[r2SCAN] Fe2CoPdNi2 (space group C2/m): unit cell volume (Z = 2) = 143.6 Å³
[r2SCAN+rVV10] barium titanium borate (space group R-3): unit cell volume (hexagonal axes) = 1072 Å³, number of atoms in the cell = 90
[PBE] full-Heusler NbFe2Al: unit cell volume = 206.3 Å³, number of formula units Z = 4, volume per atom = 12.89 Å³
[r2SCAN] CaCdHf2O6 (space group Pmc2_1): unit cell volume = 251.0 Å³, number of formula units Z = 2
[PBE] KBiF6 (space group P42/mcm): unit cell volume (Z = 2) = 305.7 Å³
[PBEsol] Ti2ZnN (space group Cmcm): unit cell volume (Z = 4) = 197.6 Å³
[PBE+D3(BJ)] Ge2S3Se (space group P3m1): unit cell volume = 239.7 Å³, number of formula units Z = 2
[PBEsol] TiPtAl (space group P63/mmc): unit cell volume (Z = 2) = 90.08 Å³
[PET-OMAD-S+D3(BJ) (machine-learned potential)] Zr2SiN4 (space group I-42d): unit cell volume = 341.7 Å³, number of formula units Z = 4
[r2SCAN] MgCd2SSe2 (space group Immm): unit cell volume (12 atoms) = 256.2 Å³
[PW91] InRu (space group Pm-3m): unit cell volume = 33.68 Å³, number of formula units Z = 1
[r2SCAN] MgBi2 (space group Cmcm): unit cell volume = 342.2 Å³, number of formula units Z = 4
[SevenNet-0 (machine-learned potential)] Mg2Ni3O8 (space group C2/m): unit cell volume (Z = 2) = 261.9 Å³, volume per atom = 10.07 Å³
[PBEsol] MnNi5Sn2N2 (space group I4/mmm): unit cell volume (20 atoms) = 229.8 Å³
[r2SCAN+rVV10] BaFeON (space group Cmcm): unit cell volume = 245.6 Å³, number of formula units Z = 4, volume per atom = 15.35 Å³
[PBEsol] L21 TaNi2Ga: unit cell volume = 205.9 Å³, number of formula units Z = 4